Calculated properties

Within r2SCAN meta-GGA, MoN<sub>2</sub>Sc (R-3m, #166) is found to have a formation energy relative to the convex hull of 64 meV atom⁻¹, an atomisation energy per atom of 6.11 eV atom⁻¹, a DOS at E<sub>F</sub> of 0.22 per eV per atom, an unenhanced Sommerfeld coefficient γ of 2.04 mJ/(mol K²) and a ρ<sub>calc</sub> of 6.65 g cm⁻³.
Sc<sub>3</sub>Zr<sub>2</sub> (R-3m, #166) was studied in r2SCAN meta-GGA, where its formation energy relative to the convex hull equals 78 meV atom⁻¹, its atomisation energy per atom equals 4.62 eV atom⁻¹, its DOS at E<sub>F</sub> equals 1.33 per eV per atom, its unenhanced Sommerfeld coefficient γ equals 15.70 mJ/(mol K²) and its ρ<sub>calc</sub> equals 4.37 g cm⁻³.
Ca<sub>4</sub>Mg (I4/m, #87) was studied in r2SCAN meta-GGA, where its formation energy relative to the convex hull equals 25 meV atom⁻¹, its atomisation energy per atom equals 2.02 eV atom⁻¹, its DOS at E<sub>F</sub> equals 1.02 per eV per atom, its unenhanced Sommerfeld coefficient γ equals 12.05 mJ/(mol K²) and its ρ<sub>calc</sub> equals 1.58 g cm⁻³.
AuGa<sub>2</sub>La (Cmcm, #63) was studied in r2SCAN meta-GGA, where its formation energy relative to the convex hull equals 59 meV atom⁻¹, its atomisation energy per atom equals 4.00 eV atom⁻¹, its DOS at E<sub>F</sub> equals 0.26 per eV per atom, its unenhanced Sommerfeld coefficient γ equals 2.40 mJ/(mol K²), its ρ<sub>calc</sub> equals 9.42 g cm⁻³ and its energy of formation including the spin-orbit interaction equals -0.752 eV atom⁻¹.
Within r2SCAN meta-GGA, MnNi<sub>5</sub>Zn<sub>2</sub> (I4/mmm, #139) is found to have a formation energy relative to the convex hull of 38 meV atom⁻¹, an atomisation energy per atom of 3.87 eV atom⁻¹, a DOS at E<sub>F</sub> of 0.54 per eV per atom, an unenhanced Sommerfeld coefficient γ of 10.24 mJ/(mol K²) and a ρ<sub>calc</sub> of 8.72 g cm⁻³.
Within r2SCAN meta-GGA, Ga<sub>3</sub>Ru<sub>2</sub> (I4/mmm, #139) is found to have a formation energy relative to the convex hull of 50 meV atom⁻¹, an atomisation energy per atom of 4.57 eV atom⁻¹, a DOS at E<sub>F</sub> of 0.38 per eV per atom, an unenhanced Sommerfeld coefficient γ of 4.45 mJ/(mol K²) and a ρ<sub>calc</sub> of 9.91 g cm⁻³.
Fe<sub>2</sub>GaMnN (C2/m, #12) was studied in r2SCAN meta-GGA, where its formation energy relative to the convex hull equals 145 meV atom⁻¹, its atomisation energy per atom equals 4.24 eV atom⁻¹, its DOS at E<sub>F</sub> equals 0.52 per eV per atom, its unenhanced Sommerfeld coefficient γ equals 6.15 mJ/(mol K²) and its ρ<sub>calc</sub> equals 7.22 g cm⁻³.
Within r2SCAN meta-GGA, Y3Pt2AuIn3 (P-62m) is found to have a formation energy relative to the convex hull of 7 meV atom⁻¹, an atomisation energy per atom of 4.85 eV atom⁻¹, a DOS at E<sub>F</sub> of 0.48 per eV per atom, an unenhanced Sommerfeld coefficient γ of 10.26 mJ/(mol K²), a ρ<sub>calc</sub> of 10.06 g cm⁻³ and an energy of formation including the spin-orbit interaction of -1.037 eV atom⁻¹.
Within r2SCAN meta-GGA, Co<sub>2</sub>PdTa<sub>2</sub> (P4/mbm, #127) is found to have a formation energy relative to the convex hull of 57 meV atom⁻¹, an atomisation energy per atom of 6.10 eV atom⁻¹, a DOS at E<sub>F</sub> of 0.42 per eV per atom, an unenhanced Sommerfeld coefficient γ of 4.90 mJ/(mol K²), a ρ<sub>calc</sub> of 13.76 g cm⁻³ and an energy of formation including the spin-orbit interaction of -0.215 eV atom⁻¹.
CoNi7Cu4 (P-3m1) was studied in r2SCAN meta-GGA, where its formation energy relative to the convex hull equals 39 meV atom⁻¹, its atomisation energy per atom equals 4.37 eV atom⁻¹, its DOS at E<sub>F</sub> equals 0.97 per eV per atom, its unenhanced Sommerfeld coefficient γ equals 27.6 mJ/(mol K²) and its ρ<sub>calc</sub> equals 9.28 g cm⁻³.
Within r2SCAN meta-GGA, GeLiMgPt (F-43m, #216) is found to have a formation energy relative to the convex hull of 0.0 meV atom⁻¹, an atomisation energy per atom of 3.86 eV atom⁻¹, a DOS at E<sub>F</sub> of 0.28 per eV per atom, an unenhanced Sommerfeld coefficient γ of 2.68 mJ/(mol K²), a ρ<sub>calc</sub> of 8.35 g cm⁻³ and an energy of formation including the spin-orbit interaction of -0.634 eV atom⁻¹.
AlFeHfRu (F-43m, #216) was studied in r2SCAN meta-GGA, where its formation energy relative to the convex hull equals 116 meV atom⁻¹, its atomisation energy per atom equals 5.71 eV atom⁻¹, its DOS at E<sub>F</sub> equals 0.18 per eV per atom, its unenhanced Sommerfeld coefficient γ equals 1.64 mJ/(mol K²), its ρ<sub>calc</sub> equals 10.21 g cm⁻³ and its energy of formation including the spin-orbit interaction equals -0.488 eV atom⁻¹.